## TiOBr in Pmmn
r2SCAN+U+rVV10 results
formation energy: -2.44 eV/atom

## Ruddlesden–Popper Ca₃Mn₂O₇ in Cmc2₁, 300 K
r2SCAN+U results
median free path (heat carriers): 40 nm
median speed (heat carriers): 4.4 km/s
median lifetime (heat carriers): 9.6 ps